Simulation summary

According to r²SCAN, BaLa2O2 (space group I4/mmm) has a Q_LSP (−ε′/ε″) at 555 nm of 0.10 and a spectral reflectance at 555 nm of 30 %.

At the vdW-DF level, MoCu3RuNi3 (space group Amm2) (remark: doubtful: it includes the strain energy of another functional's geometry) shows a formation enthalpy of 0.2 eV per atom.

According to r²SCAN, Sr2MgAg2Zn (space group Ibam) has an average Bader volume of Sr of 23.5 Å³, an average Bader volume of Mg of 9.6 Å³, an average Bader volume of Ag of 42.4 Å³ and an average Bader volume of Zn of 21.1 Å³.

At the HSE06+D3 level, ilmenite-type NaNbO3 shows a magnetic moment per atom of 0.0 μB per atom.

At the r2SCAN+rVV10 level, amorphous Zr74Si26 oxide (remark: a learned potential made the glass) shows a harmonic lattice specific heat CV at 500 K of 0.606 kJ/(kg K) and a harmonic lattice specific heat CV at 600 K of 0.631 kJ/(kg K).

At the r²SCAN level, Hf4GaAlC2 (space group P-6m2) shows an electron occupation of the 5d subshell per hafnium atom of 2.9, a DOS-weighted average of E − EF over occupied Hf 5d states of -2.72 eV, an electron occupation of the 4s subshell per gallium atom of 1.2, a DOS-weighted average of E − EF over occupied Ga 4s states of -5.89 eV, an electron occupation of the 4p subshell per gallium atom of 2.2 and a DOS-weighted average of E − EF over occupied Ga 4p states of -2.19 eV.

At the r²SCAN level, Cr3AlB4 (space group Pmmm) shows a zz component of the Al electric-field-gradient tensor in its principal axis system of -0.93 ×10²¹ V/m², an Al quadrupolar asymmetry parameter ηQ of 0.04, an Al quadrupolar coupling magnitude of 3.31 MHz and a highest nuclear quadrupole resonance frequency of aluminum of 0.992 MHz.

According to r2SCAN+rVV10, HgGaSeBr (space group P3m1) has a formation enthalpy of -0.6 eV per atom.

At the HSE level, migration of the B_C–V_C pair in 4H-SiC (singly positive) (remark: this method missed its lab check) shows a barrier height for (0 0 1) in-plane migration of 5.26 eV.

At the rVV10 level, PH2F3 (space group Cmcm) (at 1 GPa) shows a computed minimum direct band gap of 6.199 eV.

According to r²SCAN, Y6Ga2O (space group P21/c) has a magnetization of 0.21 T and a Fermi-level spin polarization of 92 %.

At the r²SCAN level, Y3Ag4Ge4 (space group Immm) shows a L* of 74, a color coordinate a* of 1, a yellowness (b*) of -1 and a CIELAB chroma C* of 2.

At the r2SCAN+U level, CrPO4 (space group Pnma) shows a magnetic moment per atom of 0.5 μB per atom.

According to r²SCAN, K2IrBr2Cl4 (space group I4/mmm) has a magnon bandwidth of 150 meV.

According to r2SCAN+rVV10, Fm-3m YB12(111) on P63/mmc SrAgP(10-10) has a shortest interatomic distance across the interface of 2.23 Å.

At the r²SCAN level, PdSi3P4 (space group I-42m) shows an effective hole mass parallel to the ab plane of 0.42 m₀ and a c-axis hole mass mh,c of 0.99 m₀.